Compound, Symmetry, Case, Method, Remark, Result
calcium zinc germanide CaZnGe, P63/mmc, dilute B_Ge, DFT (r2SCAN), -, heat of solution ΔH_sol at the solubility limit 1.29 eV; volume change -15.6 Å³ per solute atom
cementite-type Pd3Si, -, dilute Cu impurity, DFT (r2SCAN), it replaces Si, heat of solution ΔH_sol at the solubility limit 0.37 eV; volume change -0.2 Å³ per solute atom
Ti2GeSi3, Pmmn, dilute Ru impurity, DFT (r2SCAN), it replaces Si, heat of solution ΔH_sol at the solubility limit 1.34 eV; volume change 1.1 Å³ per solute atom
tungsten nitride W2N, P63/mmc, dilute Ta_W, DFT (r2SCAN), -, heat of solution ΔH_sol at the solubility limit 0.93 eV; volume change 1.9 Å³ per solute atom; E_bind of the solute with its most strongly bound neighboring vacancy 0.10 eV
praseodymium arsenide PrAs, Fm-3m, dilute Y impurity, r²SCAN+rVV10, it replaces Pr, heat of solution ΔH_sol at the solubility limit 0.13 eV; volume change -6.7 Å³ per solute atom; E_bind of the solute with its most strongly bound neighboring vacancy 0.01 eV
aluminum titanium nitride AlTiN2, P4/mmm, dilute Cu impurity, DFT (r2SCAN), it replaces Al, heat of solution ΔH_sol at the solubility limit -0.70 eV; volume change 2.4 Å³ per solute atom
rock-salt TaC, Fm-3m, dilute Cr solute, DFT (r2SCAN), it replaces Ta, heat of solution ΔH_sol at the solubility limit 0.18 eV; volume change -2.6 Å³ per solute atom; impurity magnetic moment 2.2 μB
titanium niobium nitride TiNbN2, P4/mmm, dilute Cu impurity, DFT (r2SCAN), it replaces Nb, heat of solution ΔH_sol at the solubility limit 0.78 eV; volume change -1.8 Å³ per solute atom
aluminum titanium nitride AlTi3N4, Pm-3m, dilute Si impurity, DFT (r2SCAN), it replaces Ti, heat of solution ΔH_sol at the solubility limit 1.73 eV; volume change -3.2 Å³ per solute atom